DFT results

| compound | symmetry | method | remark | ΔH_mix relative to CeHg (Pm-3m) and SrHg (Pm-3m) [meV per atom] |
|---|---|---|---|---|
| tetragonal SrCeHg₂ | P4/mmm | PBEsol | doubtful: the cell and its end members may not have kept one structure | 17.63 |